First-principles data

formula; symmetry; method; mean Bader charge (Mn) [e]; mean Bader charge (Ga) [e]; mean Bader charge (Ge) [e]
MnGaGe; I4/mmm; DFT-r2SCAN; 0.41; 0.12; -0.53